Simulation summary

Calculations on RbCaBi in P4/nmm with r2SCAN+rVV10 yield a cell volume (Z = 2) of 252.2 Å³. Calculations on MgLa2IrRh2Ga4 in I212121 with DFT (PBEsol) yield a volume of the conventional unit cell (40 atoms) of 765.6 Å³.